Calculated properties

Cr3 Fe1 (space group Cmcm, #63), (001) plane strained biaxially by -1.6% by r²SCAN => cell length a 5.535 Å, lattice parameter b 7.898 Å, c 4.051 Å, ρ_calc 7.945 g/cm3, mean nearest-neighbour distance 2.401 Å, smallest first-neighbour distance of iron 2.398 Å
Al2 Fe3 Hf1 (space group Cmmm, #65) by GGA-PBEsol => cell length a 4.128 Å, lattice parameter b 12.35 Å, c 2.993 Å, ρ_calc 8.709 g/cm3, mean nearest-neighbour distance 2.488 Å, avg. distance from Hf to its 8 NNs 2.594 Å